{"formula": "Rb2AcBiS4", "sg": "No. 10", "xc": "DFT (PBEsol)", "transverse elastic wave velocity in the polycrystal [km/s]": 2.061, "Debye temperature derived from elastic moduli [K]": 219.8}